DFT results

Na3YSc2Se6 (space group C2/m) was studied in r²SCAN, where its electron effective mass along the b axis equals 0.58 m_0, its conduction-band effective mass at 5° from the a axis equals 0.63 m_0 and its electron effective mass at 5° from c* equals 1.1 m_0.

Ga1 Ir1 Mn1 O6 (space group C2/c) (temp. 300 K) was studied in r²SCAN+U, where its lattice thermal conductivity (kL) equals 10 W/mK, its lattice contribution to thermal conductivity in the isotopically pure limit equals 10 W/mK, its lattice thermal conductivity at a grain size of 100 nm equals 6.0 W/mK, its thermal diffusivity of the lattice equals 3.5 mm²/s, its isochoric heat capacity Cv equals 2.98 MJ/(m³ K) and its anharmonic phonon line width in % of frequency (heat-capacity-weighted average) equals 1.4.

Within r²SCAN, O6 Re1 Sr2 Zn1(112) surface (space group I4/m) is found to have an E_surf of 0.9 J/m².

Within r²SCAN, Ba1 Cr1 Cu1 S2 Te1 (space group P21/m) is found to have a largest local spin magnetic moment μ_spin of 3.095 μ_B and a ΔH_mix relative to BaCuCrTe3 (P21/m) and BaCuCrS3 (P21/m) of 39.18 meV/atom.

Within r²SCAN, Au4 Cd3 Zr2 (space group P-3m1) is found to have a bulk modulus B0 of 120 GPa.

Within r²SCAN+rVV10, Ge1 Sc2 Te4 (space group R-3m) (+0.5% (0001) biaxial strain) is found to have an a-axis lattice constant of 4.172 angstrom, a lattice parameter c of 40.79 angstrom, a D_calc of 5.452 g/cc, a mean distance to the closest neighbouring atom of 2.892 angstrom, a minimum first-shell distance around Te of 2.836 angstrom and a maximum first-shell Te–neighbour separation r_max of 3.072 angstrom.

Within GGA-PBEsol, Mo6 Nb1 W1 (space group Amm2) is found to have an electron-phonon resistivity at 300 K of 5 micro-ohm cm.

Within vdW-DF2, half-Heusler TiPdGe is found to have a formation energy of -0.4 eV per atom.

Within r²SCAN, N on O's site next to a vacancy of O in rutile SnO2 (space group P42/mnm) (remark: N_O–v_O(+6) may not be converged; the host may rearrange around N_O–v_O(+6); N_O(+4) may not be converged; the host may rearrange around N_O(+4)) is found to have a pairing energy (energy released on pairing) for N(O)^{••••} + V(O)^{••} ⇌ (N(O)-V(O))^{••••••} of -1.99 eV.

Within r²SCAN+rVV10, C7H9Cl3GaN (space group P-1) is found to have an electron effective mass along a direction 5° from [001] of 4.8 m_0 and an electron effective mass along a direction 17° from [110] of 24 m_0.

P1 Pt1 Sb1 (space group P213) was studied in r²SCAN, where its number of electrons in occupied 3p states per P atom equals 3.6 and its centre of gravity of the occupied P 3p states with respect to the top of the valence band equals -3.87 eV.

Within GGA-PBEsol, Zr3N4 (zirconium(IV) nitride) (space group R-3m) (remark: doubtful) is found to have a lattice thermal conductivity in the c direction at 300 K of 7.409 W/mK.

LiLuCl4 (space group I41/a) (+2.4% biaxial strain in the (100) plane) was studied in r²SCAN, where its E(ε) − E(0) equals 5.267 meV/atom and its average in-plane normal stress (+ tensile, − compressive) equals 1.690 GPa.

Within r²SCAN, YNi4Zn2 (space group I4/mmm) is found to have a number of electrons in occupied 4d states per Y atom of 2.5, a DOS-weighted average of E − EF over occupied Y 4d states of -2.80 eV, a number of electrons in occupied 3d states per Ni atom of 9.0, a DOS-weighted average of E − EF over occupied Ni 3d states of -1.62 eV, a number of electrons in occupied 3d states per Zn atom of 9.9 and a DOS-weighted average of E − EF over occupied Zn 3d states of -7.30 eV.

stannite Cu2CdSnS4 (space group I-42m) was studied in r²SCAN + SOC (remark: The undoped crystal's own electrons and holes change the coefficient by 10 μV/K or more up to 10¹⁸ per cm³ at 300 K, up to 10¹⁹ at 600 K and up to 10²⁰ at 900 K, and the second set's often at heavier doping and lower temperature too. Those values, of which some even have their sign reversed, hang on the gap, and on giving electrons and holes the same relaxation time. r2SCAN usually makes a gap too narrow. HSE06 gives these bands a gap of 1.07 eV), where its intrinsic S at 300 K equals -361 μV K⁻¹, its intrinsic S at 600 K equals -162 μV K⁻¹ and its intrinsic S at 900 K equals -105 μV K⁻¹.

Mg1 Ni1 Rh1 Sn1 (space group F-43m) was studied in r²SCAN, where its D(EF) with spin-orbit interaction equals 0.67 per eV per atom.

A neutral nitrogen vacancy in Sc2(CN2)3 (scandium carbodiimide) (space group R-3c) (nitrogen chemical potential at its upper limit) was studied in r²SCAN, where its formation energy before relaxation equals 4.04 eV and its net magnetic moment change Δμ equals 1 μ_B.

Within r²SCAN, In3 Mg1 Y2 (space group Fmmm) is found to have an avg. Bader vol. (Y) of 19.1 Å³, an avg. Bader vol. (Mg) of 8.5 Å³ and an avg. Bader vol. (In) of 34.5 Å³.

Within r²SCAN+rVV10 with HSE06 band edges, Cl on O's site in C3H3InO6 (space group P63) (site 6c at 0.02 0.58 0.76, in equilibrium with the phases into which the crystal would decompose) (remark: further charges may be stable) is found to have a ΔHf (EF = E_VBM + Eg/2) of 2.50 eV.

Within GGA-PBEsol, Ni1 Se1 Si1(010) surface (space group Pca21) (11.4 Å slab) is found to have a surface electron affinity (EA) of 4.8 eV.

Nb5 S6 Ta1 (space group P-31m) was studied in HSE (remark: without LO-TO splitting), where its top zone-centre optical mode equals 395 cm⁻¹.

Ca2Ni4GaSi3 (space group P-4m2) was studied in r²SCAN, where its nearest-neighbour bond length d(Ni–Si) equals 2.31 angstrom, its nearest-neighbour bond length d(Ni–Ga) equals 2.38 angstrom and its nearest-neighbour bond length d(Ca–Ni) equals 3.04 angstrom.

Within r²SCAN + SOC, Ca3Te2S (space group P-3m1) is found to have an intrinsic a-axis conductivity normalised by the relaxation time τ at 900 K of 0.00070 ×10¹⁸ per Ω m s and a c-axis electrical conductivity per relaxation time σ/τ of the undoped material at 900 K of 0.00043 ×10¹⁸ per Ω m s.

Within r²SCAN, Ga6 Hf10 N1 (space group P-31m) is found to have a stiffness matrix element C11 of 256 GPa, a stiffness matrix element C12 of 107 GPa, a stiffness matrix element C13 of 78.9 GPa, a stiffness matrix element C33 of 212 GPa, a stiffness matrix element C44 of 79.0 GPa and a stiffness matrix element C15 of 16.8 GPa.

Within r²SCAN+rVV10, Bi5 Br4 I4 O8 Y3 (space group Cmm2) is found to have a modulus of rigidity of 25 GPa and a Young's modulus of elasticity of 63 GPa.

Al16 Fe3 La4 (space group P4/mmm) was studied in r²SCAN, where its d ln M/d ln V equals 1.30 and its bulk modulus equals 75.9 GPa.

C1 F1 Mg1 O3 Rb1 (space group P-62m) was studied in r²SCAN, where its stiffness matrix element C11 equals 140 GPa, its stiffness matrix element C12 equals 63.0 GPa, its stiffness matrix element C13 equals 33.3 GPa, its stiffness matrix element C33 equals 110 GPa and its stiffness matrix element C44 equals 20.2 GPa.

La2 Mg1 N2 (space group I4/mmm) was studied in GGA-PBEsol, where its lowest Γ-point phonon frequency excluding acoustic modes (imaginary reported as negative) equals 111.5 cm⁻¹, its ρab (phonon-limited, 300 K) equals 75.95 micro-ohm cm, its c-axis ρe-ph at 300 K equals 31.67 micro-ohm cm, its electron-phonon mass enhancement parameter λ equals 0.589 and its conduction-electron mean free path at 300 K equals 4.459 nm.

Within HSE, CdZn2HgSeTe3 (space group Cm) (+2% biaxial strain in the (001) plane, other dimensions held) is found to have a lowest Γ-point phonon frequency excluding acoustic modes (imaginary reported as negative) of 27.33 cm⁻¹.

A bromine atom occupying a selenium lattice site (next to 3 Zr) in Se3 Te3 Ti1 Zr2 (space group Cm) (1/9 substitution) was studied in r²SCAN (remark: doubtful: it includes the strain energy of another functional's geometry), where its substitution energy E_sub equals -0.2 eV.

Within r²SCAN with HSE06 band edges, Mg on Y's site in YF3 (space group P63/m) is found to have an emission FWHM at 300 K for electron capture in charge state 0 of 1.06 eV.

Pd5NiGe4 (space group Pm) (-1.5% uniaxial strain along [100]) was studied in GGA-PBEsol, where its near-Fermi-level density of states (DOS, window half-width ≈ 0.2 eV) equals 0.202 states/eV per atom, its E(ε) − E(0) equals 0.735 meV/atom and its applied uniaxial stress (σ > 0 for tension) equals -0.972 GPa.